GFN1-xTB (tight binding) gives orthorhombic AlB<sub>5</sub>P<sub>6</sub> (Amm2) a volume of the conventional unit cell of 422.2 Å³ and a number of formula units Z of 2.

PET-MAD-S 1.6 (machine-learned potential) predicts that wurtzite GaN (P63mc) has a volume of the conventional unit cell (4 atoms) of 45.48 Å³ and a volume per atom of 11.37 Å³.

SevenNet-l3i5 (machine-learned potential) gives NiGaSn (F-43m) a volume of the conventional unit cell of 215.1 Å³ and a number of formula units Z of 4.

vdW-DF2 predicts that cubic CeB<sub>6</sub> (cerium hexaboride) (Pm-3m) has a volume of the conventional unit cell (Z = 1) of 72.38 Å³ and a volume per atom of 10.34 Å³.

SevenNet-0 (machine-learned potential) predicts that tetragonal GeO<sub>4</sub>Si (I4<sub>1</sub>md) has a volume of the conventional unit cell of 212.5 Å³, a number of atoms in the cell of 24 and a volume per atom of 8.853 Å³.

r2SCAN predicts that orthorhombic B<sub>3</sub>C<sub>2</sub>GaRh<sub>4</sub>Y<sub>2</sub> (Amm2) has a volume of the conventional unit cell (Z = 2) of 321.1 Å³.

HSE06 gives D019 trititanium aluminide a volume of the conventional unit cell (Z = 2) of 131.4 Å³ and a volume per atom of 16.43 Å³.

LDA predicts that tetragonal MgO<sub>2</sub>Zn (P-4m2) has a volume of the conventional unit cell (4 atoms) of 45.81 Å³ and a volume per atom of 11.45 Å³.

LDA predicts that InAlGa2O6 (Cm) has a volume of the conventional unit cell of 217.1 Å³, a number of formula units Z of 2 and a volume per atom of 10.86 Å³.

r2SCAN predicts that cubic LiNa<sub>7</sub> (Fm-3m) has a volume of the conventional unit cell of 1140 Å³ and a number of formula units Z of 4.

r2SCAN predicts that rhombohedral RbTaO<sub>3</sub> (rubidium tantalate) (R3m) has a volume of the conventional unit cell (hexagonal axes) of 198.8 Å³ and a number of atoms in the cell of 15.

r2SCAN+rVV10 predicts that zinc-blende InSb (F-43m) has a volume of the conventional unit cell (Z = 4) of 278.2 Å³.

r2SCAN+U gives tetragonal Nb<sub>2</sub>O<sub>6</sub>V (P4<sub>2</sub>/mnm) a volume of the conventional unit cell (Z = 2) of 207.9 Å³ and a volume per atom of 11.55 Å³.

r2SCAN predicts that monoclinic Li<sub>23</sub>Nb<sub>8</sub>O<sub>32</sub> (Cm) has a volume of the conventional unit cell (Z = 2) of 1192 Å³.

MACE-MPA-0 (machine-learned potential) predicts that tetragonal Cr<sub>2</sub>KLaO<sub>6</sub> (P4/mmm) has a volume of the conventional unit cell (Z = 1) of 118.9 Å³.

r2SCAN gives monoclinic Cu<sub>2</sub>PbS<sub>2</sub>Se (Cm) a volume of the conventional unit cell (Z = 2) of 265.0 Å³ and a volume per atom of 22.08 Å³.

LDA gives tetragonal Al<sub>3</sub>NbRu<sub>2</sub> (P4/mmm) a volume of the conventional unit cell (Z = 1) of 84.30 Å³.

PBEsol gives hexagonal Cu<sub>2</sub>PtSn<sub>2</sub> (P-6m2) a volume of the conventional unit cell of 90.15 Å³ and a number of atoms in the cell of 5.

BEEF-vdW gives monoclinic Ca<sub>4</sub>ScTe<sub>6</sub>Y (C2/m) a volume of the conventional unit cell (24 atoms) of 750.5 Å³.

PBEsol predicts that rhombohedral MgS<sub>7</sub>Zn<sub>6</sub> (R3m) has a volume of the conventional unit cell (hexagonal axes, 42 atoms) of 826.7 Å³ and a volume per atom of 19.68 Å³.

r2SCAN+rVV10 predicts that triclinic Cu(AsF<sub>6</sub>)<sub>2</sub> (copper(II) hexafluoroarsenate) (P-1) has a volume of the conventional unit cell (15 atoms) of 175.8 Å³.

HSE06 gives monoclinic Au<sub>4</sub>In<sub>4</sub>SeTe<sub>7</sub> (Cm) a volume of the conventional unit cell (32 atoms) of 1114 Å³.

PBEsol gives HfN (P63mc) a volume of the conventional unit cell of 57.48 Å³ and a number of formula units Z of 2.

r2SCAN+rVV10 predicts that orthorhombic PbPtTe (Pca2<sub>1</sub>) has a volume of the conventional unit cell (Z = 4) of 291.6 Å³.